C10H18I2O4Sn (space group C2/c, No. 15) by r2SCAN+rVV10 → electrons per atom (filled shells, C 2p) 2.9, band centre from the valence band top (filled shells, C 2p) -5.08 eV, electrons per atom (filled shells, O 2p) 4.4, band centre from the valence band top (filled shells, O 2p) -4.76 eV, electrons per atom (filled shells, I 5p) 5.4, band centre from the valence band top (filled shells, I 5p) -0.66 eV
Bi3NbO7 (space group C2221) by r2SCAN meta-GGA → electrons per atom (filled shells, O 2p) 5.0, band centre from the valence band top (filled shells, O 2p) -2.96 eV
BaMn2Sn2 (space group I4/mmm) by r2SCAN meta-GGA → electrons per atom (filled shells, Sn 5p) 3.7, band centre from the Fermi level (filled shells, Sn 5p) -2.35 eV
MgHf2In5 (space group Pbam) by r2SCAN meta-GGA → electrons per atom (filled shells, Hf 5d) 3.3, band centre from the Fermi level (filled shells, Hf 5d) -2.36 eV, electrons per atom (filled shells, In 5s) 1.1, band centre from the Fermi level (filled shells, In 5s) -6.30 eV, electrons per atom (filled shells, In 5p) 2.2, band centre from the Fermi level (filled shells, In 5p) -3.82 eV
Na3Bi (space group P-3c1, No. 165) by r2SCAN+rVV10 → electrons per atom (filled shells, Bi 6s) 1.8, band centre from the valence band top (filled shells, Bi 6s) -9.61 eV, electrons per atom (filled shells, Bi 6p) 4.7, band centre from the valence band top (filled shells, Bi 6p) -0.98 eV
MgCl2·2H2O (space group C2/m) by r2SCAN+rVV10 → electrons per atom (filled shells, O 2p) 5.1, band centre from the valence band top (filled shells, O 2p) -3.81 eV, electrons per atom (filled shells, H 1s) 0.3, band centre from the valence band top (filled shells, H 1s) -6.61 eV, electrons per atom (filled shells, Cl 3p) 5.7, band centre from the valence band top (filled shells, Cl 3p) -0.94 eV
CsAu2AsSe4 (space group I222, No. 23) by r2SCAN+rVV10 → electrons per atom (filled shells, As 4p) 2.9, electrons per atom (filled shells, Se 4p) 4.5, band centre from the valence band top (filled shells, Se 4p) -2.63 eV
ScMgRu4Ga2 (space group P4/mmm, No. 123) by r2SCAN meta-GGA → electrons per atom (filled shells, Sc 3d) 1.8, band centre from the Fermi level (filled shells, Sc 3d) -2.07 eV, electrons per atom (filled shells, Ru 4d) 7.5, band centre from the Fermi level (filled shells, Ru 4d) -1.82 eV, electrons per atom (filled shells, Ga 4s) 1.1, band centre from the Fermi level (filled shells, Ga 4s) -7.00 eV